At the r2SCAN level, M-YTaO4 shows a rms displacement at 298 K (Y, a) of 0.064 Å, a rms displacement at 298 K (Y, b) of 0.063 Å, a rms displacement at 298 K (Y, c) of 0.065 Å, a rms displacement at 298 K (Ta, a) of 0.058 Å, a rms displacement at 298 K (Ta, b) of 0.061 Å and a rms displacement at 298 K (Ta, c) of 0.053 Å. At the r2SCAN+U level, SrCo2(PO4)2 (P-1) shows a rms displacement at 298 K (P, a) of 0.080 Å, a rms displacement at 298 K (P, b) of 0.085 Å, a rms displacement at 298 K (P, c) of 0.082 Å, a rms displacement at 298 K (O, a) of 0.108 Å, a rms displacement at 298 K (O, b) of 0.109 Å and a rms displacement at 298 K (O, c) of 0.108 Å.